Simulation summary

| Formula | Symmetry | Theory | Result |
|---|---|---|---|
| tetragonal ordered ZnGe$_{0.5}$Si$_{0.5}$As$_2$ | I$\bar{4}$, No. 82 | mBEEF | volume 22.1 Å³ per atom |
| cubic Pd-Hg compound PdHg$_4$ | Im$\bar{3}$m, No. 229 | r2SCAN+rVV10 | shear modulus 30.6 GPa; Young's modulus 80.2 GPa |